Simulation summary

ZnGa2Te3S (P1); r2SCAN+rVV10 and r2SCAN (remark: signs depend on the cell's orientation); piezoelectric strain coefficient d31: 0.3 pC/N; piezoelectric strain coefficient d32: 1.1 pC/N; piezoelectric strain coefficient d33: -1.7 pC/N; piezoelectric strain coefficient d34: 1.0 pC/N; piezoelectric strain coefficient d35: 0.1 pC/N; piezoelectric strain coefficient d36: -1.9 pC/N
TaSb3O8 (No. 7); DFT-r2SCAN (remark: signs depend on the cell's orientation); piezoelectric strain coefficient d11: -0.7 pC/N; piezoelectric strain coefficient d12: -0.4 pC/N; piezoelectric strain coefficient d13: -0.2 pC/N; piezoelectric strain coefficient d15: 11.3 pC/N; piezoelectric strain coefficient d24: -10.0 pC/N; piezoelectric strain coefficient d26: 2.8 pC/N
α-LiGaSiO4; DFT-r2SCAN (remark: signs depend on the cell's orientation); piezoelectric strain coefficient d11: 0.1 pC/N; piezoelectric strain coefficient d14: -0.1 pC/N; piezoelectric strain coefficient d15: -0.7 pC/N; piezoelectric strain coefficient d22: 0.4 pC/N; piezoelectric strain coefficient d31: -0.2 pC/N; piezoelectric strain coefficient d33: 0.6 pC/N
Cu2CdSiSeS3 (No. 8); DFT-r2SCAN (remark: signs depend on the cell's orientation); piezoelectric strain coefficient d11: 0.2 pC/N; piezoelectric strain coefficient d12: -0.1 pC/N; piezoelectric strain coefficient d13: -0.3 pC/N; piezoelectric strain coefficient d15: 7.8 pC/N; piezoelectric strain coefficient d24: -6.7 pC/N; piezoelectric strain coefficient d26: -0.9 pC/N